Task: estimate the r2SCAN meta-GGA result for Co5 Ni1 Sn6 (space group Cmmm, no. 65).
Answer: volume of the unit cell 369.6 Å³, number of atoms in the cell 24 and volume per atom 15.40 Å³

Q: What does r2SCAN+rVV10 give for HfNF (space group P21/m)?
A: The volume of the unit cell (Z = 2) is 73.98 Å³.